Computed values

Sr2CaSn5(001) surface (Cmcm), top layer a half layer of Sn, then 2 Sr and, on the other side, top layer a half layer of Sn, then CaSn3 / r2SCAN meta-GGA / mean specific surface energy 0.63 J/m² / mean tensile surface stress averaged over in-plane directions 0.6 N/m
CaCu5-type LaCo5(10-10) surface, top layer Co, then 2 Co and, on the other side, top layer LaCo, then Co / r2SCAN meta-GGA / mean specific surface energy 1.51 J/m² / mean tensile surface stress averaged over in-plane directions 2.0 N/m
IrVO5 (C2/c), (001) surface, ending in half a plane of O over Ir and, on the other side, ending in half a plane of O over O and VO / r2SCAN meta-GGA / mean specific surface energy 1.06 J/m² / mean tensile surface stress averaged over in-plane directions -0.5 N/m
MgBeSi2P4(110) surface (I-4), top layer MgSiP2, then P and, on the other side, top layer P, then BeSi / r2SCAN meta-GGA / mean specific surface energy 0.96 J/m² / empty surface state depth below EC 0.47 eV / mean tensile surface stress averaged over in-plane directions 1.0 N/m
ZrMn4Al8(100) surface (I4/mmm), top layer ZrAl4, then Al and, on the other side, top layer Al, then Al and 4 Mn / r2SCAN meta-GGA / mean specific surface energy 1.55 J/m² / mean tensile surface stress averaged over in-plane directions 0.7 N/m
A15 V3As(110) surface, top layer a half layer of As, then V / r2SCAN meta-GGA / mean specific surface energy 2.36 J/m² / mean tensile surface stress averaged over in-plane directions 2.7 N/m
LuNi4Au(100) surface (F-43m), top layer Au, then 2 Ni and, on the other side, top layer 2 Ni, then Lu / r2SCAN meta-GGA / mean specific surface energy 2.11 J/m² / mean tensile surface stress averaged over in-plane directions 1.4 N/m
β-V2N(10-10) surface (P-31m), top layer V2N, then V2N / r2SCAN meta-GGA / mean specific surface energy 3.11 J/m² / mean tensile surface stress averaged over in-plane directions 0.0 N/m
CeCuAl(0001) surface (P-62m), top layer Cu2Al3, then Ce3Cu and, on the other side, top layer Ce3Cu, then Cu2Al3 / r2SCAN meta-GGA / mean specific surface energy 1.37 J/m² / mean tensile surface stress averaged over in-plane directions 1.6 N/m
Ni2MnIn(111) surface (Fm-3m), top layer a half layer of Ni, then Mn and, on the other side, top layer a half layer of Ni, then In / r2SCAN meta-GGA / mean specific surface energy 1.77 J/m² / mean tensile surface stress averaged over in-plane directions 2.2 N/m
La5RuPb3(0001) surface (P6_3/mcm), top layer La3Pb3, then La2Ru and, on the other side, top layer La2Ru, then La3Pb3 / r2SCAN meta-GGA / mean specific surface energy 0.80 J/m² / mean tensile surface stress averaged over in-plane directions 0.1 N/m
Y2RhGa3(100) surface (Cm), top layer Y, then RhGa and, on the other side, top layer Y, then Ga / r2SCAN meta-GGA / mean specific surface energy 1.51 J/m² / mean tensile surface stress averaged over in-plane directions 2.1 N/m